DFT results

Ti3Te4 in R-3m was studied in rVV10, where its volume of the unit cell (hexagonal axes) equals 555.2 Å³ and its number of atoms in the cell equals 21.

Within DFT (PBEsol), GaAg2Sr2 in C2/c is found to have a unit cell volume (Z = 4) of 512.7 Å³ and a volume per atom of 25.64 Å³.

LiSnCl3 (lithium tin trichloride) in Pm was studied in hybrid DFT (HSE06), where its cell volume V equals 146.2 Å³ and its number of formula units Z equals 1.

Fe2Cr2LuGe2 in Pnnm was studied in DFT (PBE), where its unit cell volume (14 atoms) equals 199.6 Å³ and its volume per atom equals 14.26 Å³.

Within HISS, Pb2BeMgAs4 in I-4 is found to have a cell volume V (Z = 2) of 408.9 Å³.

Cd2Rb in Fd-3m was studied in DFT (r2SCAN), where its unit cell volume equals 771.1 Å³, its number of atoms in the cell equals 24 and its volume per atom equals 32.13 Å³.

Al5NiCu4 in P4/mmm was studied in DFT (PBEsol), where its cell volume equals 126.1 Å³ and its number of formula units Z equals 1.

Within DFT (PBEsol), InGaAl2Sb4 in R3m is found to have a volume of the unit cell (hexagonal axes) of 730.3 Å³ and a number of formula units Z of 3.

Within DFT (PBE), PtFeGd in Imma is found to have a cell volume (Z = 4) of 215.0 Å³ and a volume per atom of 17.92 Å³.

BiPb2AgNi3 in Cm was studied in DFT (PBEsol), where its volume of the conventional unit cell (14 atoms) equals 258.1 Å³ and its volume per atom equals 18.43 Å³.

Within DFT (r2SCAN), RhSc3B2 in P63/mmc is found to have a unit cell volume (Z = 2) of 185.3 Å³.

ZrHfCN in R3m was studied in CHGNet 0.3.0 (machine-learned potential), where its cell volume (hexagonal axes) equals 148.7 Å³ and its number of formula units Z equals 3.

MoFr2OI5 in I4mm was studied in hybrid DFT (HSE06) (remark: not the ground state), where its conventional cell volume (18 atoms) equals 820.9 Å³ and its volume per atom equals 45.60 Å³.

rocksalt scandium nitride was studied in PET-MAD-S 1.6 (machine-learned potential), where its unit-cell volume equals 89.86 Å³ and its number of formula units Z equals 4.

In2Ga3AlP6 in C2 was studied in DFT-LDA, where its cell volume (Z = 2) equals 512.6 Å³.

germanium-III was studied in DFT-LDA, where its volume of the conventional unit cell equals 237.8 Å³ and its number of atoms in the cell equals 12.